Computed values

We ran r2SCAN+rVV10 on the cubic BeSe(110)/hexagonal Mg3BN3(10-10) interface and found that its work of separation (WoS) is 1.12 J/m2, its shortest nearest-neighbour distance across the interface is 1.61 Å and its interface dipole potential step ΔV is 0.762 eV.
When the rhombohedral NaInSe2(01-12)/tetragonal Sm2O2Te(102) interface, coincidence cell 2 is calculated with r2SCAN+rVV10, the work of separation (WoS) is 0.539 J/m2, the shortest nearest-neighbour distance across the interface is 2.99 Å and the interface dipole potential step ΔV is 1.13 eV.
When the fcc Cu(100)/cubic RbGeI3(100) interface is calculated with r2SCAN+rVV10 (remark: this method failed a lab check: work of separation), the work of separation (WoS) is 1.03 J/m2.
When the orthorhombic Sb2S3(100)/cubic GaP(110) interface is calculated with r2SCAN+rVV10, the work of separation (WoS) is 0.369 J/m2, the shortest nearest-neighbour distance across the interface is 2.50 Å and the interface dipole potential step ΔV is -0.621 eV.
When Im-3m Ta(100) on Pnma LaYO3(100) is calculated with r2SCAN+rVV10 (remark: this method failed a lab check: work of separation), the work of separation (WoS) is 2.40 J/m2.
We ran r2SCAN+rVV10 on P-6m2 NbN(10-10) on Fm-3m PbTe(100) (remark: this method failed a lab check: work of separation) and found that its work of separation (WoS) is 0.544 J/m2.
When the columbite MgNb2O6(100)/γ-Bi2MoO6(120) interface is calculated with r2SCAN+rVV10, the work of separation (WoS) is 1.52 J/m2, the shortest nearest-neighbour distance across the interface is 1.90 Å and the interface dipole potential step ΔV is -1.94 eV.
When the fcc Au(111)/hexagonal ZnO(11-20) interface is calculated with r2SCAN+rVV10 (remark: this method failed a lab check: work of separation), the work of separation (WoS) is 1.12 J/m2.
We ran r2SCAN+rVV10 on the C15 ScNi2(111)/hexagonal CuS(0001) interface and found that its work of separation (WoS) is 3.94 J/m2, its shortest nearest-neighbour distance across the interface is 2.14 Å and its work function of ScNi2 minus that of CuS is 0.03 eV.
When Immm Ti3B4(001) on I4/mcm Ta2Ni(110) is calculated with r2SCAN+rVV10, the work of separation (WoS) is 3.81 J/m2, the shortest nearest-neighbour distance across the interface is 2.52 Å and the work function of Ti3B4 minus that of Ta2Ni is 0.03 eV.
When the tetragonal AlInAs2(100) [zincblende (110)]/tetragonal InGaP2(100) [zincblende (110)] interface is calculated with r2SCAN+rVV10, the interfacial separation energy per unit area is 1.94 J/m2, the smallest atom-to-atom distance between the two slabs is 2.36 Å and the interfacial dipole shift is -0.15 eV.
When Ir(001) in contact with ZnGa2O4(001) (spinel type) is calculated with r2SCAN+rVV10 (remark: this method failed a lab check: a work of adhesion's change between two substrates), the interfacial cleavage energy is 1.56 J/m2, the effective work of adhesion min(W_sep, 2γ_metal) is 1.56 J/m2 and the contact angle (CA) is 124 °.